Compound & Symmetry & Method & Result \\
\hline
WO3 & P21/c & r2SCAN & unit cell volume 212.4 Å³; number of atoms in the cell 16 \\
PbCdSe2 & No. 115 & PET-OMat-S (machine-learned potential) & unit-cell volume (Z = 2) 279.5 Å³; volume per atom 34.93 Å³ \\
WNi4 & No. 87 & PBEsol & unit cell volume 112.7 Å³; number of atoms in the cell 10 \\
Li2Au5 & C2/m & PBEsol & volume of the conventional unit cell 227.3 Å³; number of formula units Z 2; volume per atom 16.24 Å³ \\